tetragonal Y3CoNi2 (space group P4/mmm) by HSE -> magnetic moment per atom 0.3 μB/atom
La2Co3 (space group Cmce) by r²SCAN -> magnetic moment per atom 0.0 μB/atom
CaCdSn2As4 (space group I-4) by r²SCAN+rVV10 -> magnetic moment per atom 0.0 μB/atom
AlB2-type chromium diboride by r²SCAN -> magnetic moment per atom 0.0 μB/atom
orthorhombic ZrFe2B4 (space group Immm), same cell size and shape as TaFe2B4 by GGA-PBEsol -> magnetic moment per atom 0.3 μB/atom
hexagonal cesium vanadium trichloride (space group P6_3/mmc), under biaxial strain of +1% in the (0001) plane by PBEsol+U (remark: doubtful: the run may have ended in a false, metastable or unconverged electronic or spin state) -> magnetic moment per atom 0.5 μB/atom
cubic MnRh2Ga (space group Fm-3m), +1.5% axial strain along [001] at fixed cross-section by LDA+SOC -> magnetic moment per atom 1.0 μB/atom
tetragonal VZn2Al (space group P4/mmm) by r²SCAN -> magnetic moment per atom 0.0 μB/atom
TiVO4 (space group Cm) by r²SCAN+U -> magnetic moment per atom 0.2 μB/atom
orthorhombic Ba7P3N (space group Cmcm) by r²SCAN+rVV10 -> magnetic moment per atom 0.2 μB/atom
orthorhombic C13H9CoNO5 (space group Imma) by r²SCAN+rVV10 -> magnetic moment per atom 0.0 μB/atom
hexagonal FrGdO2 (space group P6_3/mmc) by r²SCAN -> magnetic moment per atom 0.0 μB/atom
rhombohedral SrPuO4 (space group R-3m), (11-20) surface plane, 5.8 Å thin film by PBEsol+SOC (remark: doubtful: differences from other cells or methods may come from unequal k-meshes, smearings or other settings) -> magnetic moment per atom 0.3 μB/atom
Sr3Lu4O9 (space group R32) by r²SCAN -> magnetic moment per atom 0.0 μB/atom
orthorhombic K2SiAs2 (space group Ibam) by r²SCAN -> magnetic moment per atom 0.0 μB/atom
YIrO4 (space group P21/c) by r²SCAN -> magnetic moment per atom 0.0 μB/atom
cubic NiCo5S8 (space group F-43m) by r²SCAN -> magnetic moment per atom 0.1 μB/atom
orthorhombic Pd2Ni (space group Immm) by r²SCAN+rVV10 -> magnetic moment per atom 0.5 μB/atom
tetragonal La2NiIr4Sb3 (space group P-4m2) by r²SCAN -> magnetic moment per atom 0.0 μB/atom
orthorhombic RuV2O7 (space group Imma) by r²SCAN+rVV10 -> magnetic moment per atom 0.0 μB/atom
cubic GeV2O4 (space group Fd-3m) by r²SCAN -> magnetic moment per atom 0.0 μB/atom
tetragonal BaAgCdGaPo4 (space group I-4) by HSE06+D3 -> magnetic moment per atom 0.0 μB/atom
tetragonal Y2NbMnSi2 (space group P-4m2) by r²SCAN -> magnetic moment per atom 0.6 μB/atom
orthorhombic NiRh4Ga3 (space group Pmmm) by r²SCAN -> magnetic moment per atom 0.2 μB/atom
orthorhombic VAlB4 (space group Immm) by r²SCAN -> magnetic moment per atom 0.0 μB/atom
monoclinic RhTi2S4 (space group C2/m) by r²SCAN -> magnetic moment per atom 0.0 μB/atom
monoclinic Cr2ZrS4 (space group C2/m), (001) surface plane, 10.8 Å thin film by GGA-PBEsol -> magnetic moment per atom 0.9 μB/atom
inverse Heusler Mn2CoAl (space group F-43m) by r²SCAN -> magnetic moment per atom 2.0 μB/atom; vs experiment: saturation moment per atom = 0.5 μB (inverse Heusler)
hexagonal YCo2In (space group P6_3/mmc) by PBEsol+SOC -> magnetic moment per atom 0.4 μB/atom
monoclinic GdRhBr6 (space group C2) by r²SCAN+rVV10 -> magnetic moment per atom 0.9 μB/atom
trigonal Na2LiTiCl6 (space group P-3m1) by GGA-PBEsol -> magnetic moment per atom 0.1 μB/atom
TmTa5B12 (space group P2/m) by r²SCAN (remark: 4f moments left out) -> magnetic moment per atom 0.0 μB/atom